DFT results

CaB2O4 (Pbcn) was studied in r2SCAN, where its net magnetization equals 0.00 μB per atom.
Within vdW-DF3-opt2, Bi₂SnTe₄ (R-3m, #166) is found to have a net magnetization of 0.00 μB per atom.
CeYSeS (R3m) was studied in r2SCAN, where its net magnetization equals 0.30 μB per atom.
Within r2SCAN, B₂IrOs₄ReSc₂ (P4/mbm, #127) is found to have a net magnetization of 0.00 μB per atom.